| formula | symmetry | method | remark | result |
|---|---|---|---|---|
| HfPdSi | C2/m | SOGGA | - | conventional cell volume 188.8 Å³; number of formula units Z 4 |
| ZrMo3Ga2C2 | P3m1 | GGA-PBEsol | - | conventional cell volume (8 atoms) 110.2 Å³ |
| IrAuGa | P4mm | r²SCAN | - | conventional cell volume (6 atoms) 91.38 Å³ |
| ZrC | R3m | rev-vdW-DF2 | - | conventional cell volume (hexagonal axes) 160.1 Å³; number of formula units Z 6 |
| Cu4Rh4(TeO4)(SO4)7 | Cm | HSE | - | conventional cell volume 1305 Å³; number of atoms in the cell 96 |
| NaMnCl3 | R-3 | r²SCAN | - | conventional cell volume (hexagonal axes) 696.3 Å³; number of formula units Z 6 |
| VCr4Al | P4/mmm | SevenNet-l3i5 (machine-learned potential) | - | conventional cell volume 75.36 Å³; number of atoms in the cell 6; volume per atom 12.56 Å³ |
| Sn2Ge | C2/m | r²SCAN | - | conventional cell volume (12 atoms) 370.6 Å³ |
| Mg3IrFeO6 | R-3c | PBE+U | - | conventional cell volume (hexagonal axes) 707.5 Å³; number of atoms in the cell 66 |
| Ba3SrO4 | Amm2 | MS1 | - | conventional cell volume 417.7 Å³; number of formula units Z 2 |
| Cu5InSb | P4/mmm | r2SCAN+rVV10 | - | conventional cell volume 106.6 Å³; number of formula units Z 1 |
| RbSnSbTe3 | P21/m | r2SCAN+rVV10 | - | conventional cell volume (12 atoms) 454.2 Å³; volume per atom 37.85 Å³ |
| Sr2AgO2Br | R-3m | r2SCAN+D3(BJ) | - | conventional cell volume (hexagonal axes, Z = 3) 410.9 Å³ |
| BaSrHfSnO6 | Pmmm | r2SCAN+rVV10 | - | conventional cell volume (10 atoms) 138.8 Å³ |
| Mg6Zn3Cd | Cm | HSEsol | - | conventional cell volume 399.6 Å³; number of formula units Z 2 |
| Nb3VO10 | Pm | rVV10 | - | conventional cell volume 178.4 Å³; number of formula units Z 1; volume per atom 12.74 Å³ |
| HfRh4Si2 | Pnma | r²SCAN | - | conventional cell volume (28 atoms) 395.4 Å³; volume per atom 14.12 Å³ |
| CaAg2WS4 | P1 | r²SCAN | - | conventional cell volume (Z = 8) 1444 Å³; volume per atom 22.57 Å³ |
| Au2SnSb | R-3m | HSE | - | conventional cell volume (hexagonal axes) 276.7 Å³; number of formula units Z 3 |
| Mg4P10Te | F-43m | r²SCAN | - | conventional cell volume (60 atoms) 1439 Å³ |
| RbHI | C2/m | r2SCAN+rVV10 | - | conventional cell volume 458.8 Å³; number of atoms in the cell 12 |
| CoNiO2 | P2/m | PET-OMat-S (machine-learned potential) | doubtful | conventional cell volume 38.55 Å³; number of formula units Z 1 |
| A-type Lu2O3 | P-3m1 | revPBE+D3 | - | conventional cell volume (5 atoms) 65.05 Å³ |
| K2Sb2Te3 | R-3m | rev-vdW-DF2 | - | conventional cell volume (hexagonal axes, Z = 3) 865.4 Å³ |
| Na2ZnGe | Cmcm | r2SCAN+rVV10 | - | conventional cell volume (Z = 4) 359.4 Å³ |
| ordered NbSe0.5S0.5 | Pmm2 | MS-PBEl | - | conventional cell volume 66.53 Å³; number of atoms in the cell 4 |
| ordered Sr0.5Ca0.5ZnTeO5 | C2 | GGA-PBEsol | - | conventional cell volume 424.8 Å³; number of atoms in the cell 32 |
| AlB2N3 | Imm2 | optB88-vdW | - | conventional cell volume 89.42 Å³; number of atoms in the cell 12; volume per atom 7.452 Å³ |
| Zr2Te3 | C2/m | r2SCAN+rVV10 | - | conventional cell volume 564.0 Å³; number of formula units Z 4; volume per atom 28.20 Å³ |
| InAgTe2 | P-421m | PET-OMat-S (machine-learned potential) | - | conventional cell volume (8 atoms) 239.1 Å³; volume per atom 29.89 Å³ |
| Li3In | Fm-3m | DFT-LDA | - | conventional cell volume 269.4 Å³; number of atoms in the cell 16; volume per atom 16.84 Å³ |
| Y5MgIn3 | P63/mcm | r²SCAN | - | conventional cell volume 496.4 Å³; number of atoms in the cell 18 |